[MPB, on r²SCAN with the gap of HSE06] AgAuSb2Te4 (space group C2/c): minimum pitch between two waveguides at 1550 nm = 824 nm